HSEsol gives orthorhombic BaHfTe3 in Pnma, #62 a volume of the unit cell (Z = 4) of 664.6 Å³ and a volume per atom of 33.23 Å³.
GGA-PBEsol gives tetragonal Lu2IrCo in P4/mmm, #123 a unit-cell volume of 70.15 Å³, a number of formula units Z of 1 and a volume per atom of 17.54 Å³.
PET-OMAD-S (machine-learned potential) gives trigonal Y2Pt3PdGa2 in P3m1, #156 a conventional cell volume of 146.0 Å³ and a number of formula units Z of 1.
r²SCAN predicts that tetragonal As2S2Te in I4/mmm, #139 has a unit cell volume (Z = 2) of 221.7 Å³.
PET-OMATPES (a learned potential that was trained on r²SCAN), at its own relaxed structure and not DFT's predicts that SbF3 in Ama2 has a cell volume V (16 atoms) of 249.3 Å³.
PET-MAD-S 1.6 (machine-learned potential) predicts that SnZn4S5 in I-4m2 has a cell volume V (Z = 2) of 436.0 Å³.
r²SCAN+rVV10 predicts that tetragonal ordered Ta0.5Nb0.5Sn2 in I422, #97 has a conventional cell volume (12 atoms) of 265.4 Å³.
r²SCAN predicts that Ca2La3GeAs2N in Cmcm has a unit cell volume (36 atoms) of 889.6 Å³.
r²SCAN gives Zr2InAl in I-4m2 a unit-cell volume of 168.8 Å³ and a number of formula units Z of 2.
PET-MAD-S 1.6 (machine-learned potential) gives SrAg2Al2 in P4/nmm a cell volume V of 220.6 Å³, a number of atoms in the cell of 10 and a volume per atom of 22.06 Å³.
vdW-DF3-opt2 predicts that YRhP in I41md has a unit-cell volume of 220.1 Å³ and a number of atoms in the cell of 12.
r²SCAN+rVV10 gives tetragonal Al2AsN in P4/mmm, #123 a cell volume (4 atoms) of 53.83 Å³.
r²SCAN predicts that LiMnS2 in Pnnm has a volume of the conventional unit cell (Z = 2) of 130.1 Å³.
PBE+U predicts that Ca3InNiO6 in R-3c has a cell volume V (hexagonal axes) of 819.1 Å³ and a number of formula units Z of 6.
r²SCAN predicts that monoclinic ordered K0.5Na0.5MgGe2O5F in C2/m, #12 has a unit-cell volume (40 atoms) of 536.7 Å³.
r²SCAN+U predicts that trigonal Bi3Ni2TaO9 in P-3m1, #164 has a cell volume V (15 atoms) of 188.2 Å³.